Calculated properties

[r2SCAN] ErAu3Al7 (space group R-3c): CIELAB lightness L* = 81, a* = 0.00, CIE b* = 0.00, CIE 1976 a,b chroma = 0.00
[r2SCAN] Sc2NiPt (space group P4/mmm): CIELAB lightness L* = 70, a* = 6, CIE b* = 12, CIE 1976 a,b chroma = 13
[r2SCAN] tetragonal GaIr2SiY (space group P4/nmm, #129): CIELAB lightness L* = 75, a* = 6, CIE b* = -5, CIE 1976 a,b chroma = 7
[r2SCAN] orthorhombic Mo5V (space group Cmmm, #65): CIELAB lightness L* = 82, a* = -1, CIE b* = 2, CIE 1976 a,b chroma = 2
[r2SCAN] orthorhombic Pt2Ta (space group Cmcm, #63): CIELAB lightness L* = 76, a* = -1, CIE b* = -1, CIE 1976 a,b chroma = 2
[r2SCAN] LaPdP (space group P-6m2): CIELAB lightness L* = 74, a* = 7, CIE b* = 5, CIE 1976 a,b chroma = 8
[r2SCAN] rhombohedral AgBa2GaMg6 (space group R-3m, #166): CIELAB lightness L* = 84, a* = -1, CIE b* = 1, CIE 1976 a,b chroma = 1
[r2SCAN] hexagonal GaInMg2Sc2 (space group P-6m2, #187): CIELAB lightness L* = 72, a* = 8, CIE b* = 2, CIE 1976 a,b chroma = 8